magnesia in Fm-3m, -1.2% biaxial strain in the (111) plane by DFT (PBE) -> direction-averaged hole mass m$_{h}$ (harmonic mean) 0.857 mₑ, strain energy E$_{s}$ 3.411 meV per atom, average in-plane normal stress (+ tensile, − compressive) -4.764 GPa
InGaAlP$_{3}$ in P3m1, +1.6% uniaxial strain along [0001] by DFT (LDA) -> direction-averaged hole mass m$_{h}$ (harmonic mean) 0.232 mₑ, strain energy E$_{s}$ 2.408 meV per atom, uniaxial stress σ (positive in tension) 2.275 GPa